First-principles data

When NiScTeO6 (P42nm) is calculated with r2SCAN+U, the net moment is 0.00 μB/formula unit.